compound, symmetry, method, result
CuPdSe2Cl, Pnma, r²SCAN+rVV10, unit cell volume (20 atoms) 396.8 Å³
WPd2Cu, "P4/mmm, tetragonal", r2SCAN, unit-cell volume (Z = 1) 56.60 Å³; volume per atom 14.15 Å³